Calculated properties

compound; symmetry; functional; result
trigonal BaMg₂Sb₂; P3̄m1; RPBE; volume of the unit cell (5 atoms) 170.8 Å³
trigonal Ti₅NbC₃N₃; P3m1; PET-MAD-S 1.6 (machine-learned potential); "unit cell volume 120.9 Å³; number of atoms in the cell 12"
orthorhombic EuCuSn₂; Cmcm; DFT (r2SCAN); "unit cell volume 390.7 Å³; number of atoms in the cell 16"
Al4NP3; Cm; DFT (r2SCAN); "unit-cell volume 280.4 Å³; number of atoms in the cell 16"